[r2SCAN with HSE06 band edges] brookite TiO2 [Pbca], V on Ti's site: number of unpaired electrons in the +1 charge state = 0.00, number of unpaired electrons in the 0 charge state = 1, number of unpaired electrons in the -1 charge state = 2
[r2SCAN with HSE06 band edges] B2CS [I-42d, No. 122], C on the S site: number of unpaired electrons in the -1 charge state = 1, number of unpaired electrons in the -2 charge state = 0.00
[r2SCAN with HSE06 band edges] LuY3O6 [C2, No. 5], Y-site vacancy, Wyckoff 4c, x = 0.0, y = 0.28, z = 0.25: number of unpaired electrons in the +2 charge state = 1, number of unpaired electrons in the +1 charge state = 0.00, number of unpaired electrons in the 0 charge state = 1, number of unpaired electrons in the -1 charge state = 0.00, number of unpaired electrons in the -2 charge state = 1, number of unpaired electrons in the -3 charge state = 0.00
[r2SCAN with HSE06 band edges] Li5TlO4 [P42/nmc, No. 137], Li-site vacancy, crystallographic site 4d, (x, y, z) = (0.25, 0.25, 0.15) (remark: further charges may be stable): number of unpaired electrons in the +2 charge state = 1, number of unpaired electrons in the 0 charge state = 1, number of unpaired electrons in the -1 charge state = 0.00
[r2SCAN with HSE06 band edges] wurtzite AlN [P63mc, No. 186], Al-site Cr: number of unpaired electrons in the +3 charge state = 0.00, number of unpaired electrons in the +2 charge state = 1, number of unpaired electrons in the +1 charge state = 2, number of unpaired electrons in the 0 charge state = 3, number of unpaired electrons in the -1 charge state = 4, number of unpaired electrons in the -2 charge state = 5
[r2SCAN+rVV10 with HSE06 band edges] α-BeI2 [Ibam, No. 72], Be-site Li (remark: further charges may be stable): number of unpaired electrons in the 0 charge state = 1, number of unpaired electrons in the -1 charge state = 0.00
[r2SCAN with HSE06 band edges] BaLa2ZnS5 [I4/mcm], Li on Zn's site: number of unpaired electrons in the +1 charge state = 0.00, number of unpaired electrons in the 0 charge state = 1, number of unpaired electrons in the -1 charge state = 0.00
[r2SCAN with HSE06 band edges] double perovskite Ba2DySbO6, Ba-site La (remark: further charges may be stable): number of unpaired electrons in the +1 charge state = 0.00, number of unpaired electrons in the 0 charge state = 1
[r2SCAN+rVV10 with HSE06 band edges] Sr2TbAlSe5 [Cmc21, No. 36], Se-site vacancy, site at 0 0.5 0.91, multiplicity 4, Wyckoff letter a (remark: further charges may be stable): number of unpaired electrons in the +2 charge state = 0.00, number of unpaired electrons in the +1 charge state = 1, number of unpaired electrons in the 0 charge state = 0.00
[r2SCAN+rVV10 with HSE06 band edges] AgIn2SbTe2 [Cmc21], C on Sb's site: number of unpaired electrons in the 0 charge state = 1, number of unpaired electrons in the -1 charge state = 0.00
[r2SCAN with HSE06 band edges] wurtzite BeSe, Se self-interstitial (remark: further charges may be stable): number of unpaired electrons in the +2 charge state = 0.00, number of unpaired electrons in the +1 charge state = 1, number of unpaired electrons in the 0 charge state = 0.00, number of unpaired electrons in the -2 charge state = 0.00
[r2SCAN with HSE06 band edges] orthorhombic FeS2, S-site Br: number of unpaired electrons in the +1 charge state = 0.00, number of unpaired electrons in the 0 charge state = 1, number of unpaired electrons in the -1 charge state = 0.00
[r2SCAN with HSE06 band edges] Ca2VO4Cl [Pbcm], Si on V's site (remark: further charges may be stable): number of unpaired electrons in the 0 charge state = 1, number of unpaired electrons in the -1 charge state = 0.00
[r2SCAN with HSE06 band edges] LiNbO3-type LiTaO3, Li-site vacancy (remark: further charges may be stable): number of unpaired electrons in the +1 charge state = 0.00, number of unpaired electrons in the 0 charge state = 1, number of unpaired electrons in the -1 charge state = 0.00
[r2SCAN with HSE06 band edges] skutterudite IrP3 [Im-3, No. 204], P-site vacancy: number of unpaired electrons in the 0 charge state = 1, number of unpaired electrons in the -1 charge state = 0.00, number of unpaired electrons in the -2 charge state = 1
[r2SCAN with HSE06 band edges] CaGe4O9 [C2, No. 5], Ca on the Ge site, Wyckoff 4c, x = 0.22, y = 0.29, z = 0.32 (remark: further charges may be stable): number of unpaired electrons in the +2 charge state = 2, number of unpaired electrons in the +1 charge state = 1, number of unpaired electrons in the -1 charge state = 1, number of unpaired electrons in the -2 charge state = 0.00
[r2SCAN+rVV10 with HSE06 band edges] LaBi3Se6 [P21/m], N on Se's site, site 2e at 0.97 0.25 0.11 (remark: further charges may be stable): number of unpaired electrons in the +2 charge state = 1, number of unpaired electrons in the -1 charge state = 0.00
[r2SCAN+rVV10 with HSE06 band edges] Cu2MgSiTe4 [I-42m, No. 121], Si-site P: number of unpaired electrons in the +1 charge state = 0.00, number of unpaired electrons in the 0 charge state = 1, number of unpaired electrons in the -1 charge state = 0.00
[r2SCAN+rVV10 with HSE06 band edges] Bi3B5O12 [Pnma, No. 62], O-site Cl, Wyckoff 4c, x = 0.34, y = 0.25, z = 0.15: number of unpaired electrons in the +1 charge state = 0.00, number of unpaired electrons in the 0 charge state = 1, number of unpaired electrons in the -1 charge state = 0.00
[r2SCAN with HSE06 band edges] Rb2In2(Te4O10)(TeO3)2 [P-1, No. 2], O-site vacancy, Wyck. 2i, x/a = 0.27, y/b = 0.89, z/c = 0.15 (remark: further charges may be stable): number of unpaired electrons in the +2 charge state = 0.00, number of unpaired electrons in the +1 charge state = 1, number of unpaired electrons in the 0 charge state = 0.00
[r2SCAN+rVV10 with HSE06 band edges] perovskite BaZrS3 [Pnma, No. 62], S-site N, Wyckoff 4c, x = 0.5, y = 0.25, z = 0.56: number of unpaired electrons in the +3 charge state = 0.00, number of unpaired electrons in the +2 charge state = 1, number of unpaired electrons in the +1 charge state = 0.00, number of unpaired electrons in the -1 charge state = 0.00
[r2SCAN+rVV10 with HSE06 band edges] cubic InP [F-43m, No. 216], In-site Fe: number of unpaired electrons in the 0 charge state = 5, number of unpaired electrons in the -1 charge state = 4
[r2SCAN with HSE06 band edges] Ba3Ca2Si2N6 [C2/c, No. 15], N-site vacancy, site (0.06, 0.45, 0.37), multiplicity 8, Wyckoff letter f: number of unpaired electrons in the +3 charge state = 0.00, number of unpaired electrons in the +2 charge state = 1, number of unpaired electrons in the +1 charge state = 0.00, number of unpaired electrons in the 0 charge state = 1
[r2SCAN with HSE06 band edges] rutile SnO2 [P42/mnm], Cd on Sn's site: number of unpaired electrons in the 0 charge state = 2, number of unpaired electrons in the -1 charge state = 1, number of unpaired electrons in the -2 charge state = 0.00
[r2SCAN with HSE06 band edges] MgTeO4 [P2/c], interstitial O (remark: further charges may be stable): number of unpaired electrons in the +1 charge state = 1, number of unpaired electrons in the 0 charge state = 0.00
[r2SCAN with HSE06 band edges] AlVO4 [C2/m], Ni on V's site (remark: further charges may be stable): number of unpaired electrons in the +2 charge state = 1, number of unpaired electrons in the 0 charge state = 1, number of unpaired electrons in the -2 charge state = 3
[r2SCAN+rVV10 with HSE06 band edges] Ca4Bi2O [I4/mmm], Sn on Bi's site: number of unpaired electrons in the 0 charge state = 1, number of unpaired electrons in the -1 charge state = 0.00
[r2SCAN with HSE06 band edges] reidite (ZrSiO4), Zr-site Ce: number of unpaired electrons in the 0 charge state = 0.00, number of unpaired electrons in the -1 charge state = 1
[r2SCAN with HSE06 band edges] cubic ZnS, S on the Zn site: number of unpaired electrons in the +2 charge state = 0.00, number of unpaired electrons in the +1 charge state = 1, number of unpaired electrons in the 0 charge state = 0.00, number of unpaired electrons in the -1 charge state = 1, number of unpaired electrons in the -2 charge state = 0.00
[r2SCAN with HSE06 band edges] alpha-Si3N4, Si-site Al, Wyckoff 6c, x = 0.09, y = 0.83, z = 0.29 (remark: further charges may be stable): number of unpaired electrons in the 0 charge state = 1, number of unpaired electrons in the -1 charge state = 0.00
[r2SCAN+rVV10 with HSE06 band edges] HfS2 [R-3m, No. 166], Hf self-interstitial (remark: further charges may be stable): number of unpaired electrons in the +4 charge state = 0.00, number of unpaired electrons in the +3 charge state = 1
[r2SCAN with HSE06 band edges] chalcopyrite CuAlS2, Cu on the Al site: number of unpaired electrons in the 0 charge state = 2, number of unpaired electrons in the -1 charge state = 1, number of unpaired electrons in the -2 charge state = 0.00